Bi2O7Sr2 (Imma, no. 74), Sr on the Bi site (Sr_Bi), Wyckoff position 4d (0.25, 0.25, 0.75), chemical potentials set by the host's decomposition products by r2SCAN with HSE06 band edges (remark: further charges may be stable) → formation energy at the VBM for charge state 0 4.60 eV, formation energy at the VBM for charge state -1 6.10 eV, formation energy at the VBM for charge state -3 9.22 eV
CsF10O6Re3 (P-1, no. 2) by DFT-r2SCAN → Bader partial charge averaged over Cs sites 0.97 e, Bader partial charge averaged over Re sites 3.22 e, Bader partial charge averaged over O sites -0.70 e, Bader partial charge averaged over F sites -0.64 e
CoNiAs (P4/nmm) by DFT-r2SCAN → Vzz(Co) -2.46 ×10²¹ V/m², asymmetry parameter η of the Co EFG tensor 0.43, size of the Co NMR quadrupolar coupling CQ 24.9 MHz, position of the highest-frequency peak in the cobalt NQR spectrum 5.24 MHz, Vzz(Ni) -1.95 ×10²¹ V/m², asymmetry parameter η of the Ni EFG tensor 0.75
Ba2CrN3 (P-1, no. 2) by DFT-HSE06 → calculated band-gap energy 1.66 eV